Computed values

Calculations on La5Au4In in P4/mmm, no. 123 with r²SCAN yield a L* value of 83, a CIE 1976 a* coordinate of -5, a CIE 1976 b* coordinate of 9 and a CIELAB chroma C* of 11.
Calculations on Y10Sn3Sb3 in P-62m, no. 189 with r²SCAN yield a L* value of 71, a CIE 1976 a* coordinate of 4, a CIE 1976 b* coordinate of -1 and a CIELAB chroma C* of 4.
With r²SCAN, we obtain for SrPdGa4 in Pmma a L* value of 84, a CIE 1976 a* coordinate of -1, a CIE 1976 b* coordinate of -2 and a CIELAB chroma C* of 2.
Calculations on Sr2RhPd3Ge4 in P-4m2, no. 115 with r²SCAN yield a L* value of 82, a CIE 1976 a* coordinate of 0.00, a CIE 1976 b* coordinate of 12 and a CIELAB chroma C* of 12.